Calculated properties

- Ga4AlP2As3 in R3m, -3% biaxial strain in the (0001) plane: DFT-HSE06 lowest optical phonon at the zone centre (negative if imaginary) 47.65 cm⁻¹
- LaLuS3 in Cmcm: DFT-r2SCAN nearest neighbours (Lu–S) 2.61 Å, nearest neighbours (La–S) 2.84 Å
- Ag5Ga4 in I4/mmm, (100) surface, 9.9 Å film: DFT-HSE06 (remark: doubtful) work function 4.09 eV
- Sc3Ni4Al2 in C2/m: DFT-r2SCAN mean Bader basin volume (Sc) 11.4 Å³, mean Bader basin volume (Ni) 21.1 Å³, mean Bader basin volume (Al) 10.6 Å³